Computed values

- BaGa2GeO6 in C2/c: r2SCAN shifted to the HSE06 gap index of refraction for 589 nm light polarized perpendicular to the bc-plane 1.73, refractive index along the b axis at 589 nm 1.73, index of refraction along c at a wavelength of 589 nm 1.82
- ordered MgSe0.6Te0.4 in R3m: MACE-MPA-0 (machine-learned potential) lowest zone-center optical phonon frequency (negative if imaginary) 27.30 cm⁻¹
- NaBr (100) (Fm-3m)/AlN (10-10) (P63mc) interface: r2SCAN+rVV10 ideal work of separation 0.716 J/m2, minimum interfacial distance 2.36 Å, dipole potential step across the interface -1.01 eV
- GaCl2I in C2/m, at 6 GPa: PET-OMat-S+D3(BJ) (machine-learned potential) V/N 25.2 Å^3/atom
- BaCa2MgSi2O8 in P-3, potassium substitutional on barium: r2SCAN with HSE06 band edges (remark: further charges may be stable) unpaired electron number in the q = 0 state 1, unpaired electron number in the q = -1 state 0.00
- ZnSb2F12 in P-1, CB electrons: HSE06+SOC maximum power factor divided by relaxation time at 300 K 3.4 ×10¹⁰ W/(m K² s), maximum power factor divided by relaxation time at 600 K 9.2 ×10¹⁰ W/(m K² s), maximum power factor divided by relaxation time at 900 K 16 ×10¹⁰ W/(m K² s)
- In4Sn3O12 (01-1) (P-1)/SrMg2N2 (0001) (P-3m1) interface: r2SCAN+rVV10 ideal work of separation 2.17 J/m2, minimum interfacial distance 1.89 Å, dipole potential step across the interface 1.84 eV
- amorphous Ga2O3–ZnO (53.8 mol% Ga2O3, 46.2 mol% ZnO): r2SCAN+rVV10 (remark: a learned potential made the glass) ρ 5.348 g/cm^3, Young's modulus of elasticity 112.337 GPa, average coordination number of the cations 4.463, average bond distance 1.912 Å, ΔE_f -1.896 eV atom⁻¹
- MgO in P3m1: DFT-r2SCAN shortest Mg–O bond length 1.97 Å
- CaAgVO4 in Pnma, (001) face, terminated by a half layer of O over a half layer of O, Ag, V, 2 O, Ca, Ca, 2 O, V, Ag and 2 O, from the bulk band edges: DFT-HSE06 conduction band minimum below the vacuum level 3.59 eV
- DyPdIn in P-62m: DFT-r2SCAN reflectance trough wavelength 400 nm, reflectivity at the dip wavelength 43 %
- FeRh2O6 in P-31m: r2SCAN+U Fe 3d partial density of states at the Fermi level per eV per Fe atom 0.073, Rh 4d partial density of states at the Fermi level per eV per Rh atom 0.79, O 2p partial density of states at the Fermi level per eV per O atom 0.29
- Fe3Sn in P63/mmc, +0.5% biaxial strain in the (10-10) plane: HSEsol (remark: doubtful) energy relative to the unstrained structure 0.505 meV atom⁻¹, mean in-plane normal stress in the tension-positive convention 1.122 GPa
- V2Al in I4/mmm: HSEsol density of states within about 0.2 eV of the Fermi energy 0.484 states/eV per atom, mean Fermi velocity ⟨v_F⟩ 4.622 10⁵ m/s
- Sc2ZnB2 in Cmmm: DFT-r2SCAN DOS at the Fermi level 0.47 per eV per atom
- ordered CdGeAs1.5P0.5 in C2: r2SCAN+rVV10 elastic constant C11 107 GPa, elastic constant C12 52.9 GPa, elastic constant C13 36.8 GPa, elastic constant C22 101 GPa, elastic constant C23 52.0 GPa, elastic constant C33 112 GPa
- Ni3Ga in I4/mmm: DFT-r2SCAN calculated band-gap energy 0.00 eV; vs lab value: Ni3Ga (Cu3Au type, Pm-3m): band gap = 0 eV (a metal, no gap)
- FeF3 in C2/m: r2SCAN+U+rVV10 mean Bader charge on iron atoms 2.14 e, mean Bader charge on fluorine atoms -0.71 e
- CaInSb in Cmcm, 121Sb Mössbauer spectrum: r2SCAN+rVV10 Sb Mössbauer shift δ (w.r.t. InSb) 1.01 mm/s, electric quadrupole interaction parameter eQV_zz for antimony 7.06 mm/s, Sb-site V_zz -16.1 ×10²¹ V/m², quadrupole asymmetry parameter for antimony 0.13
- CsBH2F2 in P1: SevenNet-l3i5 (machine-learned potential) Voigt–Reuss–Hill shear modulus 4.47 GPa, E_VRH 11.80 GPa, maximum phonon frequency at Γ (simulation cell) 2345 cm⁻¹, energy relative to the Imm2 ordering -1.194 meV atom⁻¹, Poisson's ratio from the Hill-averaged bulk and shear moduli 0.320, longitudinal sound velocity v_l (polycrystalline) 2.491 km/s
- Mg7Si8O22(O2) in C2/m, CB electrons: r2SCAN+SOC (remark: The electrons are so heavy that they may hop rather than move in bands, which the calculation assumes) maximum power factor divided by relaxation time at 300 K 1.6 ×10¹⁰ W/(m K² s), maximum power factor divided by relaxation time at 600 K 0.94 ×10¹⁰ W/(m K² s), maximum power factor divided by relaxation time at 900 K 0.65 ×10¹⁰ W/(m K² s)
- β-ThCl4, yttrium substitutional on thorium: r2SCAN+rVV10 with HSE06 band edges (remark: further charges may be stable) zero-phonon transition energy for electron capture by the q = 0 defect 3.96 eV, lattice relaxation energy for electron capture by the 0 charge state 1.61 eV, average vibrational quantum for electron capture by a centre of charge 0 27 meV, Huang–Rhys factor (lower bound) for electron capture in the 0 charge state 58.9, classical barrier for nonradiative electron capture in the 0 charge state 0.86 eV, luminescence band maximum for radiative capture of an electron by the defect with charge 0 2.35 eV
- CoIrSb6 in C2/m: DFT-HSE06 calculated band-gap energy 0.46 eV
- Ag3RuF8 in C222: DFT-r2SCAN (remark: elastically unstable) mass density 4.42 g/cm^3
- ZrO2, Pd_i diffusion, monoclinic, neutral charge state: DFT-r2SCAN (remark: this method missed its lab check) migration energy barrier E_m within the (1 0 0) plane 2.36 eV
- Na2ZnNiF6 in P21/c: r2SCAN+U 3d-projected electron count per Zn site in the occupied bands 10, Zn 3d-band center vs. VBM (occupied states) -3.40 eV, 3d-projected electron count per Ni site in the occupied bands 8.1, Ni 3d-band center vs. VBM (occupied states) -1.78 eV, 2p-projected electron count per F site in the occupied bands 5.8, F 2p-band center vs. VBM (occupied states) -3.04 eV
- Pt (111)/ZnTiO3 (10−14) interface: r2SCAN+rVV10 (remark: this method failed a lab check: a work of adhesion's change between two substrates) ideal work of separation 1.21 J/m2, min(W_sep, 2γ_metal) 1.21 J/m2, Young contact angle θ_Y 115 deg
- Hg3AsS4Cl in P63mc: r2SCAN+rVV10 heat of formation -0.34 eV atom⁻¹
- NbNF in P4/mmm: DFT-r2SCAN B_0 237 GPa
- Cu6GeMoS8 in F-43m: DFT-r2SCAN Mo 4d-band center vs. VBM (occupied states) -3.62 eV, 3p-projected electron count per S site in the occupied bands 4.7, S 3p-band center vs. VBM (occupied states) -4.16 eV
- Hf2ZrNi2AuZn3 in Amm2: DFT-r2SCAN Hf 5d partial density of states at the Fermi level per eV per Hf atom 0.81, Zr 4d partial density of states at the Fermi level per eV per Zr atom 0.89, Ni 3d partial density of states at the Fermi level per eV per Ni atom 0.34, Au 5d partial density of states at the Fermi level per eV per Au atom 0.069, Zn 3d partial density of states at the Fermi level per eV per Zn atom 0.010
- Ti3FeAs2 in P-4m2: DFT-r2SCAN max. atomic-sphere spin moment m_s 2.35 μ_B